{"compound": "CdBe₃Te₄", "space_group": "I4̄2m", "method": "HSE06", "volume of the unit cell [Å³]": 402.2, "number of atoms in the cell": 16}
{"compound": "NpGe₃", "space_group": "P4/mmm", "method": "PET-OMat-S (machine-learned potential)", "volume of the conventional unit cell [Å³]": 74.80, "number of formula units Z": 1}
{"compound": "BAlN₂", "space_group": "R3m", "method": "LAK", "cell volume (hexagonal axes, Z = 3) [Å³]": 99.53, "volume per atom [Å³]": 8.294}
{"compound": "Heusler Ni2MnSb", "space_group": "Fm-3m", "method": "AM05", "volume of the unit cell (16 atoms) [Å³]": 211.9}
{"compound": "Cs4HFI2", "space_group": "Cmmm", "method": "WC", "unit cell volume [Å³]": 628.7, "number of atoms in the cell": 16, "volume per atom [Å³]": 39.29}
{"compound": "BaRhN", "space_group": "P4/mmm", "method": "r2SCAN+D3", "unit cell volume [Å³]": 63.12, "number of formula units Z": 1}
{"compound": "XeF₃", "space_group": "P2₁/c", "method": "HSE06+D3", "unit-cell volume (16 atoms) [Å³]": 318.4, "volume per atom [Å³]": 19.90}
{"compound": "cubic disilver oxide", "space_group": "Pn3̄m", "method": "PET-MAD-S 1.6 (machine-learned potential)", "volume of the unit cell (6 atoms) [Å³]": 108.1}